First-principles data

When PdPt2Ge4 (P2/m) is calculated with MACE-MPA-0 (machine-learned potential), the unit cell volume is 251.1 Å³, the number of atoms in the cell is 14 and the volume per atom is 17.94 Å³. We ran PET-OMat-S (machine-learned potential) on Ni5MnCo6Fe4 (Fmmm) and found that its volume of the conventional unit cell (Z = 4) is 710.5 Å³. When CaF2-type nickel disilicide is calculated with DFT (r2SCAN), the unit cell volume (Z = 4) is 156.0 Å³ and the volume per atom is 13.00 Å³. We ran r2SCAN+SOC on ordered InP0.5As0.25Sb0.25 (R3m) and found that its unit cell volume (hexagonal axes, 24 atoms) is 687.9 Å³ and its volume per atom is 28.66 Å³.